First-principles data

Q: What does DFT-r2SCAN give for Cu6Ni5 (C2/m)?
A: The conventional cell volume is 240.7 Å³ and the number of atoms in the cell is 22.

Task: estimate the r2SCAN+rVV10 result for Zn2I3Br (C2).
Answer: cell volume (12 atoms) 413.2 Å³

Task: estimate the r2SCAN+rVV10 result for Li2CeBr4Cl2 (C2/m).
Answer: cell volume (18 atoms) 490.1 Å³ and volume per atom 27.23 Å³

Task: estimate the DFT-PBE result for ZnNa2SiO4 (Pc).
Answer: unit-cell volume (Z = 2) 207.8 Å³

Q: What does r2SCAN+rVV10 give for NpFrS2 (P63/mmc)?
A: The unit cell volume is 249.1 Å³, the number of formula units Z is 2 and the volume per atom is 31.14 Å³.

Task: estimate the r2SCAN+rVV10 result for PbNaCsO3 (C2/c).
Answer: volume of the conventional unit cell 431.0 Å³ and number of formula units Z 4

Q: What does r2SCAN+D3(BJ) give for Pt3TeSe2S3 (Cm)?
A: The volume of the conventional unit cell (Z = 2) is 365.3 Å³.

Q: What does optB86b-vdW give for Ni6FeMn (P4/mmm)?
A: The volume of the conventional unit cell is 87.55 Å³, the number of atoms in the cell is 8 and the volume per atom is 10.94 Å³.

Task: estimate the AM05 result for BaCu2S2 (I4/mmm).
Answer: volume of the conventional unit cell (10 atoms) 185.9 Å³

Q: What does r2SCAN+SOC give for CrB-type GaSc?
A: The cell volume is 159.3 Å³ and the number of formula units Z is 4.

Task: estimate the r2SCAN+rVV10 result for Cu3LiSe3 (I4/mmm).
Answer: volume of the unit cell 529.2 Å³ and number of atoms in the cell 28

Q: What does DFT-HSE06 give for Cu2SnS3 (Imm2)?
A: The unit cell volume is 244.2 Å³ and the number of formula units Z is 2.